PaCu4Al8 (I4/mmm)
functional: r2SCAN
magnetic moment: 0.00 μB per formula unit